Compound & Symmetry & Functional & Volume of the conventional unit cell [Å³] & Number of formula units Z \\
\hline
tetragonal KTlCr$_2$F$_6$ & I422, no. 97 & r²SCAN+U & 300.8 & 2 \\